{"formula": "BiAgSr", "sg": "Pnma, No. 62", "xc": "r2SCAN+rVV10", "unit-cell volume (12 atoms) [Å³]": 344.0}
{"formula": "IrNiGeSi", "sg": "Pmn21", "xc": "DFT (PBE)", "unit-cell volume [Å³]": 114.3, "number of atoms in the cell": 8, "volume per atom [Å³]": 14.28}
{"formula": "AgNaCs2Cl6", "sg": "I4/mmm, No. 139", "xc": "HSEsol", "unit-cell volume (Z = 2) [Å³]": 579.4}
{"formula": "Mn5Nb5Si6", "sg": "P31m, No. 157", "xc": "DFT (PBE)", "unit-cell volume [Å³]": 229.7, "number of atoms in the cell": 16}
{"formula": "PbI2", "sg": "P63/mmc, No. 194", "xc": "r2SCAN+rVV10", "unit-cell volume [Å³]": 250.6, "number of formula units Z": 2, "volume per atom [Å³]": 41.76}
{"formula": "Ca4Bi2Se", "sg": "Cc", "xc": "r2SCAN+rVV10", "unit-cell volume (Z = 4) [Å³]": 831.6}
{"formula": "CaHfN2", "sg": "R-3m", "xc": "r2SCAN meta-GGA", "unit-cell volume (hexagonal axes) [Å³]": 156.0, "number of formula units Z": 3, "volume per atom [Å³]": 13.00}
{"formula": "AlZn3Sr2", "sg": "P-6m2, No. 187", "xc": "r2SCAN meta-GGA", "unit-cell volume [Å³]": 153.2, "number of formula units Z": 1}
{"formula": "MoTi2P2H2", "sg": "R-3m, No. 166", "xc": "r2SCAN meta-GGA", "unit-cell volume (hexagonal axes, 21 atoms) [Å³]": 241.5}
{"formula": "Ni6RhZr2", "sg": "C2/m, No. 12", "xc": "SevenNet-l3i5 (machine-learned potential)", "unit-cell volume (Z = 2) [Å³]": 244.7}
{"formula": "Ti", "sg": "Fm-3m", "xc": "PET-OMAD-S (machine-learned potential)", "unit-cell volume [Å³]": 66.66, "number of atoms in the cell": 4}
{"formula": "CdPt2Ti", "sg": "Pmma, No. 51", "xc": "r2SCAN meta-GGA", "unit-cell volume (8 atoms) [Å³]": 130.9}
{"formula": "BaAu2As2", "sg": "P21/m", "xc": "r2SCAN meta-GGA", "unit-cell volume (Z = 2) [Å³]": 232.1}
{"formula": "Ni2CuSi", "sg": "I4/mmm", "xc": "rev-vdW-DF2", "unit-cell volume (Z = 2) [Å³]": 87.68}
{"formula": "CoY4Si2", "sg": "Pnma, No. 62", "xc": "r2SCAN meta-GGA", "unit-cell volume [Å³]": 672.0, "number of formula units Z": 4}
{"formula": "ZnPd2Cu", "sg": "Fm-3m", "xc": "MS0", "unit-cell volume (16 atoms) [Å³]": 212.2, "volume per atom [Å³]": 13.26}
{"formula": "PdSrSb", "sg": "P63/mmc, No. 194", "xc": "PET-OMat-S (machine-learned potential)", "unit-cell volume (Z = 2) [Å³]": 167.1}
{"formula": "FeMnY2O6", "sg": "P21/c, No. 14", "xc": "HSEsol", "unit-cell volume (20 atoms) [Å³]": 218.4}
{"formula": "elpasolite YNaRb2F6", "xc": "PET-MAD-S 1.6+D3(BJ) (machine-learned potential)", "unit-cell volume (Z = 4) [Å³]": 678.3, "volume per atom [Å³]": 16.96}
{"formula": "MoSi2-type Al2Os", "xc": "HSE06 hybrid DFT", "unit-cell volume (Z = 2) [Å³]": 82.26}
{"formula": "AlFeLa2O6", "sg": "Fm-3m, No. 225", "xc": "MACE-MPA-0 (machine-learned potential)", "unit-cell volume [Å³]": 465.2, "number of atoms in the cell": 40}
{"formula": "In2Al2As3Bi", "sg": "Pmm2, No. 25", "xc": "DFT (PBEsol)", "unit-cell volume (Z = 1) [Å³]": 219.7}
{"formula": "Ga3PtBa4", "sg": "Pmm2, No. 25", "xc": "r2SCAN meta-GGA", "unit-cell volume (Z = 1) [Å³]": 269.1}
{"formula": "CuCdSe2O6", "sg": "P21/c, No. 14", "xc": "DFT (PBE)", "unit-cell volume (Z = 4) [Å³]": 646.8, "volume per atom [Å³]": 16.17}